Formula; Space group; Case; Theory; Remark; Result
Ga2SbS4; P4/nnc; -; r²SCAN; -; average volume per atom 24.2 Å³ per atom
YbSrCs2As2; P-4m2; -; r2SCAN+rVV10; -; "average atomic basin volume of cesium from Bader analysis 42.9 Å3; average atomic basin volume of strontium from Bader analysis 20.8 Å3; average atomic basin volume of ytterbium from Bader analysis 21.5 Å3; average atomic basin volume of arsenic from Bader analysis 49.9 Å3"
C12H12CuN2O6; Cc; -; r2SCAN+rVV10; -; "energy above the hull (EAH) 203 meV per atom; energy of cohesion 4.99 eV atom⁻¹; theoretical density 1.78 g cm⁻³"
NiTbC2; Amm2; -; r²SCAN; -; "optical reflectivity R at 450 nm 33 %; optical reflectivity R at 550 nm 38 %; optical reflectivity R at 633 nm 45 %; optical reflectivity R at 650 nm 45 %"
Y4IrCu3; Pmm2; -; r²SCAN; -; "shear modulus G 25.2 GPa; Young's modulus 68.5 GPa; ν 0.36; theoretical density 7.12 g cm⁻³; bulk modulus (K) 79.7 GPa; A^U 0.32"
CoYbO3; Pnma; -; r2SCAN+U; -; "average QTAIM charge of Yb 2.18 e; average QTAIM charge of Co 1.52 e; average QTAIM charge of O -1.23 e"
Y5SiBi4; I4/m; -; r2SCAN+rVV10; -; density of states at the Fermi level 0.26 per eV per atom
ZnC2O4; P21/c; -; r²SCAN; -; "energy above the hull (EAH) 81 meV per atom; energy of cohesion 5.34 eV atom⁻¹; theoretical density 3.50 g cm⁻³"
InGd3O6; Ia-3; -; r2SCAN+rVV10; -; "largest local moment 6.84 Bohr magnetons; volume magnetization μ0M 0.00 T; energy of the lowest non-ferromagnetic order relative to the ferromagnetic state -5 meV per magnetic atom"
V5KS8; Cm; T = 300 K; r²SCAN; -; "median group velocity of heat-carrying phonons along the direction of lowest thermal conductivity 2.0 km/s; median τ of heat-carrying phonons along the direction of lowest κ 15 ps"
InYTeS; R3m; -; r2SCAN+rVV10 and r2SCAN; -; "band center of the strongest IR absorption 231 cm-1; maximum IR mode intensity 1006 km/mol; total infrared absorption intensity 1971 km/mol; wavenumber of the highest-lying longitudinal polar phonon 283 cm-1"
ZnScGaO4; R3m; -; r²SCAN; -; "4p orbital population per Ga atom (occupied states) 0.7; centroid of the occupied Ga 4p PDOS (E_VBM = 0) -4.21 eV; 2p orbital population per O atom (occupied states) 5.1; centroid of the occupied O 2p PDOS (E_VBM = 0) -2.58 eV"
Pt7Ni3; P-1; -; r²SCAN; -; "unsigned on-site spin magnetic moment (Ni, w/ SOC) 1.03 Bohr magnetons; net spin magnetic moment including spin–orbit interaction 4.74 μB per formula unit"
Ga5P3Se3; Pmm2; -; r2SCAN + spin-orbit coupling; The undoped crystal's own electrons and holes change the coefficient by 10 μV/K or more up to 10¹⁸ per cm³ at 900 K, and the second set's often at heavier doping and lower temperature too. Those values hang on the gap, and on giving electrons and holes the same relaxation time. r2SCAN usually makes a gap too narrow. HSE06 gives these bands a gap of 1.58 eV; "Seebeck coefficient at zero doping and 600 K with 1/τ(E) ∝ DOS(E) -865 uV/K; Seebeck coefficient at zero doping and 900 K with 1/τ(E) ∝ DOS(E) -567 uV/K"
Mn2RhSe4; Cm; at 300 K; r²SCAN; -; "50% thermal conductivity accumulation frequency 48 cm-1; 90% thermal conductivity accumulation frequency 103 cm-1"
Al3IrLa; I4mm; -; r²SCAN; -; "ε1 at 633 nm -5.0; imaginary part of the dielectric function at 633 nm 16"